DFT results

1. Er2MgCu2 (P4/mbm): DFT (r2SCAN) unit cell volume (Z = 2) 206.5 Å³, volume per atom 20.65 Å³
2. Cd4MgS3Te2 (R3m, no. 160): MACE-MPA-0+D3(BJ) (machine-learned potential) unit cell volume (hexagonal axes) 862.5 Å³, number of atoms in the cell 30, volume per atom 28.75 Å³
3. In2Pd (Fddd, no. 70): PET-OMAD-S (machine-learned potential) unit cell volume 959.6 Å³, number of formula units Z 16, volume per atom 19.99 Å³
4. Ag2GeS3 (P21/c): DFT (r2SCAN) unit cell volume 545.2 Å³, number of formula units Z 4
5. C2Ge5Hf3Si4 (R3m, no. 160): DFT (PBEsol) unit cell volume (hexagonal axes) 766.2 Å³, number of formula units Z 3
6. AgAlBeMgTe4 (I-4, no. 82): r2SCAN+rVV10 unit cell volume 460.3 Å³, number of formula units Z 2
7. In2Sn7 (P-31m, no. 162): MACE-MPA-0 (machine-learned potential) unit cell volume (9 atoms) 247.8 Å³
8. ErFSe (P4/nmm, no. 129): DFT (PBEsol) unit cell volume 102.6 Å³, number of atoms in the cell 6